alpha-YSF (P4/nmm), F and S on each other's sites, charge: 0
functional: r²SCAN
site-exchange energy for two neighboring atoms: 2.23 eV

D019 Fe3Ga (P63/mmc), Fe and Ga on each other's sites, charge: 0
functional: r²SCAN
site-exchange energy for two neighboring atoms: 1.12 eV

BaAu<sub>2</sub>S<sub>2</sub> (I4<sub>1</sub>/amd), Au–Ba antisite pair, charge: 0
functional: r2SCAN+rVV10
site-exchange energy for two neighboring atoms: 2.37 eV

NiRh2S4 (Fd-3m), Ni and Rh on each other's sites, charge: 0
functional: r²SCAN
site-exchange energy for two neighboring atoms: 0.62 eV

Sr<sub>2</sub>Pt<sub>2</sub>In (C2/c), In–Pt antisite pair, charge: 0
functional: r²SCAN
site-exchange energy for two neighboring atoms: 1.37 eV

orthorhombic gadolinium molybdate, Gd–Mo antisite pair, charge: 0
functional: r²SCAN
site-exchange energy for two neighboring atoms: 5.47 eV

BaTiV2O8 (P-3m1), Ti and V on each other's sites, charge: 0
functional: r²SCAN
site-exchange energy for two neighboring atoms: 1.94 eV

Sr6YMn(BO3)6 (P-1), Sr and Y on each other's sites, charge: 0
functional: r2SCAN+U
site-exchange energy for two neighboring atoms: 0.80 eV

Ni5Al3 (Cmmm), Al and Ni on each other's sites, charge: 0
functional: r²SCAN
site-exchange energy for two neighboring atoms: 0.71 eV

Ti<sub>10</sub>Ga<sub>6</sub>C (P-31m), Ga–Ti antisite pair, charge: 0
functional: r²SCAN
site-exchange energy for two neighboring atoms: 2.02 eV

zinc-blende aluminum monophosphide, Al–P antisite pair, charge: 0
functional: r²SCAN
site-exchange energy for two neighboring atoms: 5.32 eV

wurtz-stannite AgCd<sub>2</sub>GaS<sub>4</sub>, Ag–Cd antisite pair, charge: 0
functional: r²SCAN
site-exchange energy for two neighboring atoms: 0.29 eV